{"formula": "Lu₃Os", "sg": "#62", "xc": "r2SCAN", "total DOS at the Fermi energy calculated with SOC [per eV per atom]": 0.65, "cohesive energy per atom with spin-orbit coupling (SOC) [eV/atom]": 5.39}
{"formula": "a-Te₅₀S₃₅P₁₅", "xc": "r2SCAN+rVV10", "remark": "a learned potential made the glass", "ρ [g/cm^3]": 4.25}
{"formula": "Ge₁₄Si₁₇P", "sg": "#6", "xc": "r2SCAN", "volume [Å^3/atom]": 21.1}
{"formula": "tetragonal Zr₅Te₄ (110)/cubic NaBr (100)", "xc": "r2SCAN+rVV10", "minimum distance across the interface d_min [Å]": 3.15, "interface dipole (ID) [eV]": 0.549}
{"formula": "NaCuUTe₃", "sg": "#63", "xc": "HSE06", "calculated Eg (direct) [eV]": 1.65}
{"formula": "WCrB2", "sg": "Amm2", "xc": "r2SCAN", "shear elastic modulus [GPa]": 208, "Young's modulus (Y) [GPa]": 504, "Poisson's ratio": 0.21, "mass density [g/cm^3]": 11.2, "hydrostatic bulk modulus [GPa]": 293, "universal anisotropy index A^U": 0.10}
{"formula": "AgFeO(SeO3)", "sg": "P-1", "xc": "r2SCAN+U+rVV10", "volume [Å^3/atom]": 13.3}
{"formula": "BaSrMgPd", "sg": "#160", "xc": "r2SCAN", "remark": "doubtful", "mean Fermi speed [10⁵ m/s]": 3.434}